Calculated properties

monoclinic Sc$_5$O$_5$N (Cm) by r2SCAN → modulus of elasticity in shear 111 GPa, elastic modulus 272 GPa
hexagonal Zr$_5$Si$_3$N (P6$_3$/mcm) by r2SCAN (remark: metallic, and in good metals electrons carry most of the heat) → Wiedemann–Franz estimate of κ$_e$ at T = 300 K 10 W/m·K, Pugh ratio (K/G) 1.45, longitudinal wave velocity 7.08 km s⁻¹, v$_t$ 4.24 km s⁻¹, Debye-averaged speed of sound 4.70 km s⁻¹, θ$_{Debye}$ 544 K, lower limit of lattice thermal conductivity 1.3 W/m·K
ferroelectric lithium tantalate, $\mathrm{Mg_{Li}}$ defect, in the growth regime where the defect forms most readily by r²SCAN with HSE06 band edges (remark: further charges may be stable) → E$_{form}$ at the VBM (q = +1) -4.34 eV
monoclinic Nd$_3$Si$_2$S$_8$I (C2/c) by r2SCAN → average electron effective mass 1.70 m0